DFT results

formula  symmetry  functional  heat capacity Cv at 50 K [J/(mol K)]  heat capacity Cv at 100 K [J/(mol K)]  heat capacity Cv at 200 K [J/(mol K)]  heat capacity Cv at 298 K [J/(mol K)]  heat capacity Cv at 600 K [J/(mol K)]  heat capacity Cv at 1000 K [J/(mol K)]
Ag2TeO4  C2/m  r²SCAN  39.2  73.5  118.3  141.4  164.5  170.8
Cu3NbSeS3  R3m  r²SCAN  52.8  112.8  164.8  181.6  194.4  197.6
MnCuCaTe3  P2_1/m  r2SCAN+rVV10  70.8  118.2  140.4  145.2  148.8  149.4
BaNpP2O8  C2/c  r²SCAN  43  96  163  204  262  284
BiMn3(BO3)4  C2  r2SCAN+U  42  124  244  318  424  468
perovskite ZnGeO3  Pnma  r²SCAN  11.5  35.0  72.5  93.0  115.0  121.0
VNaRb2F6  R-3m  r2SCAN+U  62  131  196  221  241  246
ZnMg2Sb2  Ibam  r²SCAN  51.0  92.0  114.5  120.0  123.5  124.5